DFT results

Q: What does PBEsol+U give for the neutral lead self-interstitial in IrCoPbO₆ (space group P312) (27-atom supercell)?
A: The DOS within ~0.4 eV of E_F is 0.438 states/eV per atom.